r2SCAN predicts that CaSF [Cmce] (at a temperature of 300 K) has a median phonon mean free path for heat conduction of 9.0 nm, a κ-weighted median phonon speed of 3.2 km/s and a median phonon lifetime (heat-carrying modes) of 2.6 ps.